Calculated properties

Task: estimate the HSE06 result for a substitutional Li impurity at the Mg site (Li_Mg) in MgSrBaSi₂O₇ [No. 4] (remark: further charges may be stable).
Answer: transition level above valence band (0/-1) 1.13 eV and transition level below conduction band (0/-1) 5.17 eV

Q: What does r2SCAN+SOC give for NiCo₃Cr [No. 2]?
A: The magnetic anisotropy constant is 0.88 MJ/m³, the magnetic anisotropy energy is 0.060 meV per magnetic atom, the magnetic anisotropy field is 4.1 T, the magnetic hardness parameter is 1.96, the bound on the energy product is 57 kJ/m³ and the spin magnetisation is 0.53 T.